Calculated properties

crystal; symmetry; theory; result
Au3AgIn3Sn; Pmm2; DFT (PBEsol); "unit cell volume (8 atoms) 164.0 Å³; volume per atom 20.50 Å³"
Al4Se3S; P3m1; PET-MAD-S 1.6+D3(BJ) (machine-learned potential); "conventional cell volume 192.5 Å³; number of formula units Z 1; volume per atom 24.06 Å³"